DFT results

* TlHf4S8 (R-3m), neutral S vacancy: r²SCAN+rVV10 net magnetic moment of the vacancy supercell relative to the pristine supercell 0.00 μB
* Mg2SnVO6 (P1, no. 1), T = 600 K: r²SCAN+U κ_ph 4.7 W m-1 K-1, κ_L (isotopically pure) 4.7 W m-1 K-1, κ_lat (grain size 100 nm) 3.6 W m-1 K-1, lattice thermal diffusivity α_L 1.3 mm²/s, constant-volume heat capacity 3.63 MJ/(m³ K), heat-capacity-weighted anharmonic linewidth (% of frequency) 3.5